SevenNet-0 (machine-learned potential) gives Pt6 Ti1 Zn1 [P4/mmm, #123] a cell volume V of 123.0 Å³, a number of formula units Z of 1 and a volume per atom of 15.38 Å³.
EAM (force field) predicts that Ti3Ni [Pm-3n] has a unit cell volume of 129.3 Å³ and a number of formula units Z of 2.